compound, space group, theory, result
KPbCrCl6, P312, r2SCAN+U+rVV10, energy above hull (E_hull) 58 meV atom⁻¹; crystallographic density D_x 3.24 g cm⁻³; formation energy per atom including spin-orbit coupling -1.520 eV/atom
LuPtP, Pnma, DFT-r2SCAN, formation energy from the elements -1.35 eV/atom
Zr6RhSn2, P-62m, DFT-r2SCAN, stiffness coefficient c11 187 GPa; stiffness coefficient c12 76.1 GPa; stiffness coefficient c13 94.0 GPa; stiffness coefficient c33 154 GPa; stiffness coefficient c44 70.7 GPa
Zn6S3Se2Te, C222, DFT-PBEsol, theoretical widest gap in the density of states around E_F 1.474 eV; theoretical energy of the lowest unoccupied state relative to the highest occupied state 1.474 eV
Cr4AuGaC2, P-6m2, MACE-MPA-0 (machine-learned potential), B_0 178 GPa
Zr2OsSi2, P4/mbm, DFT-r2SCAN, imaginary part of the interband dielectric function at 0.5 eV 25; imaginary part of the interband dielectric function at 0.75 eV 21; imaginary part of the interband dielectric function at 1 eV 25; imaginary part of the interband dielectric function at 1.25 eV 26; imaginary part of the interband dielectric function at 1.5 eV 24; imaginary part of the interband dielectric function at 2 eV 23
C31H26N2O4S2, P1, r2SCAN+rVV10, DOS effective mass m_d* of the conduction band 7.9 mₑ; 300 K effective density of conduction-band states N_C 5.6e+20 per cm³; gap to the next-higher conduction band 0.74 eV; effective mass of a hole (m*_h) 37 mₑ; density-of-states mass m_d* for holes 12 mₑ; effective density of states at the valence band edge at 300 K 1.1e+21 per cm³
K4NpS5, I4/m, r2SCAN+rVV10, m_e* 3.60 mₑ